Computed values

La(TeO3)Cl (Pnma) / DFT (r2SCAN) / cell volume (24 atoms) 530.4 Å³
Si2Ge3C (Cm) / DFT-PBEsol / volume of the conventional unit cell (12 atoms) 209.4 Å³ / volume per atom 17.45 Å³
RuNi$_2$Si$_6$ (I4/mmm) / r2SCAN+rVV10 / conventional cell volume (Z = 2) 243.4 Å³
TiFe2Si (Fm-3m) / DFT (r2SCAN) / unit cell volume (Z = 4) 179.8 Å³
Li$_8$AlN (P3m1) / DFT (r2SCAN) / volume of the conventional unit cell (10 atoms) 177.3 Å³ / volume per atom 17.73 Å³
ZrSnO$_4$ (P2$_1$/c) / DFT-PBE / unit-cell volume (12 atoms) 139.6 Å³
Y$_2$Fe$_2$Pd (I4/mmm) / DFT (r2SCAN) / unit-cell volume 201.2 Å³ / number of atoms in the cell 10
FeNi2ZnN (P4/mmm) / DFT (LDA) / unit cell volume (5 atoms) 49.88 Å³